Calculated properties

hybrid DFT (HSE06) gives trigonal Zn$_{2}$Ag$_{2}$Sr$_{3}$P$_{4}$ (P$\bar{3}$m1) a volume of the unit cell of 246.7 Å³ and a number of atoms in the cell of 11. DFT (r2SCAN) predicts that monoclinic Al$_{3}$Er$_{2}$Si$_{2}$ (C2/m) has a volume of the unit cell of 258.7 Å³ and a number of formula units Z of 2. DFT (r2SCAN) gives ZrRh4Zn3 (R-3m) a volume of the unit cell (hexagonal axes) of 343.7 Å³, a number of atoms in the cell of 24 and a volume per atom of 14.32 Å³. DFT (PBEsol) gives orthorhombic RuW$_{3}$ (Immm) a volume of the unit cell of 121.8 Å³, a number of formula units Z of 2 and a volume per atom of 15.22 Å³.